Within r2SCAN+rVV10, HfBaS₃ [I4/mcm] is found to have a M_tot of 0.00 μB per formula unit.
Au₄Rh₄Pt [I4/mmm] was studied in DFT-LDA (remark: another spin order may be lower), where its M_tot equals 2.00 μB per formula unit.
NbHf₁₅C₈N₈ [P1] was studied in r2SCAN meta-GGA, where its M_tot equals 0.00 μB per formula unit.
NiFe2S6 [Pnnm] was studied in DFT (PBE), where its M_tot equals 0.00 μB per formula unit.
Within r2SCAN meta-GGA, FeNi [Pm3̄m] is found to have a M_tot of 3.83 μB per formula unit.
Na2AgBi [Cmcm] was studied in r2SCAN meta-GGA, where its M_tot equals 0.00 μB per formula unit.
(OF3)(PF6) [R3] was studied in r2SCAN+rVV10, where its M_tot equals 0.00 μB per formula unit.
Within optB86b-vdW, Tl-2212 (Cu₂CaBa₂Tl₂O₈) is found to have a M_tot of 0.00 μB per formula unit.
TiCuF₆ [P2/c] was studied in r2SCAN+U+rVV10, where its M_tot equals 0.00 μB per formula unit.
Within r2SCAN+rVV10, Ni(UO₂)₂(PO₄)₂·12H₂O [P1̄] (remark: the magnetic order is undecided) is found to have a M_tot of 2.00 μB per formula unit.
Ga₃Rh₂Co [P4/mmm] was studied in r2SCAN meta-GGA, where its M_tot equals 0.00 μB per formula unit.
MnCeGe [P4/nmm] was studied in r2SCAN meta-GGA, where its M_tot equals 0.00 μB per formula unit.